DFT results

Compound	Symmetry	Theory	Result
Y4Pd2In5	P2/m	DFT-r2SCAN	Y 4d partial density of states at the Fermi level per eV per Y atom 0.81; Pd 4d partial density of states at the Fermi level per eV per Pd atom 0.11; In 5s partial density of states at the Fermi level per eV per In atom 0.040; In 5p partial density of states at the Fermi level per eV per In atom 0.40
Dy3Ir4Ge13	Pm-3n	DFT-r2SCAN	Dy 5d partial density of states at the Fermi level per eV per Dy atom 0.33; Ir 5d partial density of states at the Fermi level per eV per Ir atom 0.24; Ge 4s partial density of states at the Fermi level per eV per Ge atom 0.047; Ge 4p partial density of states at the Fermi level per eV per Ge atom 0.29
ordered PdGe0.75Si0.25	Pm	DFT-r2SCAN	Pd 4d partial density of states at the Fermi level per eV per Pd atom 0.17; Ge 4s partial density of states at the Fermi level per eV per Ge atom 0.073; Ge 4p partial density of states at the Fermi level per eV per Ge atom 0.25; Si 3p partial density of states at the Fermi level per eV per Si atom 0.24
Sr3Au2Al7	R-3m	DFT-r2SCAN	Sr 4d partial density of states at the Fermi level per eV per Sr atom 0.48; Au 5d partial density of states at the Fermi level per eV per Au atom 0.084; Al 3p partial density of states at the Fermi level per eV per Al atom 0.37